First-principles data

orthorhombic Au$_2$U (Cmmm) by HSE06 => magnetic moment 0.00 μB/formula unit
ZrSnSe2S (Pnma) by HSE06+D3 => magnetic moment 0.00 μB/formula unit
trigonal Pb$_2$Se$_3$ (P$\bar{3}$m1) by optB86b-vdW => magnetic moment 0.00 μB/formula unit
La2Pd (Pnma) by r²SCAN => magnetic moment 0.00 μB/formula unit